DFT results

We ran r2SCAN+rVV10 on Ag8SnTe6 (Pmn21) and found that its computed lowest direct energy gap with spin–orbit effects is 0.37 eV.

When Cs3 Hf2 P5 S18 (Cc, No. 9) is calculated with r2SCAN+rVV10, the computed lowest direct energy gap with spin–orbit effects is 2.49 eV.

We ran r2SCAN+rVV10 on C14H12F12I2N2 (P-1, No. 2) and found that its computed lowest direct energy gap with spin–orbit effects is 4.10 eV.

When Tl2Zn(SO4)2·6H2O (P21/c, No. 14) is calculated with r²SCAN, the computed lowest direct energy gap with spin–orbit effects is 4.84 eV.

When barium cerium tin sulfide (Ba2CeSnS6) (P21/c, No. 14) is calculated with r2SCAN+rVV10, the computed lowest direct energy gap with spin–orbit effects is 1.21 eV.

When BiP3O9 (C2221) is calculated with r²SCAN, the computed lowest direct energy gap with spin–orbit effects is 4.40 eV.

When K3CeY3Te8 (R-3m) is calculated with r2SCAN+rVV10, the computed lowest direct energy gap with spin–orbit effects is 0.45 eV.